Simulation summary

[r²SCAN] Mg3Mo2O8(OH)2 [P21/c]: VB1–VB2 splitting = 0.00 eV
[r²SCAN] TiRh2 [Pnma]: Ti 3d contribution to N(EF) in states per eV per Ti atom = 0.21, Rh 4d contribution to N(EF) in states per eV per Rh atom = 0.52